According to HSE06+D3, TeSe [P1] (remark: doubtful: the step to a band edge, which was taken from another method's bands, may not hold here) has a theoretical direct gap Eg,dir of 1.556 eV. Experimentally, Se0.5Te0.5 (alloy, P3121) has an optical gap of 0.75 eV (approximate, nominal composition, optical absorption).
At the HSE06 level, Zr4PdPtNi2Si4 [Pm] shows a theoretical direct gap Eg,dir of 1.061 eV and a hole effective mass (harmonic mean over directions) of 0.667 m₀.
According to r²SCAN, BaZrSe3 [Pm-3m] has a theoretical direct gap Eg,dir of 0.871 eV.
According to DSH, ordered ZnS0.6Te0.4 [C2] (-1.5% axial strain in the [010] direction) has a theoretical direct gap Eg,dir of 2.912 eV.
According to LDA, RuOsTe4 (110) [P2/m] (12.8 Å thick film) has a theoretical direct gap Eg,dir of 0.370 eV.
According to HSE06+D3, C18H12P4 [P-1] (at p = 1 GPa) has a theoretical direct gap Eg,dir of 1.241 eV.
At the HSE06 level, Ba2ScAgO4 [P4/mmm] shows a theoretical direct gap Eg,dir of 3.361 eV, an arithmetic mean of the Voigt and Reuss shear moduli of 35.97 GPa, a polycrystalline Young's modulus (Hill) of 95.10 GPa, an elastic stiffness coefficient c11 of 169.9 GPa, an elastic stiffness coefficient c12 of 48.91 GPa and an elastic stiffness coefficient c13 of 44.88 GPa.
According to HSE06, SrIn2P2 [R-3m] (using the CaIn2P2 cell parameters) has a theoretical direct gap Eg,dir of 1.169 eV.